Calculated properties

## orthorhombic SbTeO3Cl [Pnma]
r2SCAN+rVV10 results
distance between the nearest tellurium and oxygen atoms: 1.90 Å
distance between the nearest antimony and oxygen atoms: 2.01 Å
distance between the nearest antimony and chlorine atoms: 3.00 Å

## rhombohedral EuCaNBr [R3m]
DFT (r2SCAN) results
me*: 0.76 m_e